Simulation summary

When Ni1 O2 Sr1 in Fd-3m is calculated with r2SCAN+U, the largest atomic moment is 1.71 μB and the magnetisation is 0.47 T.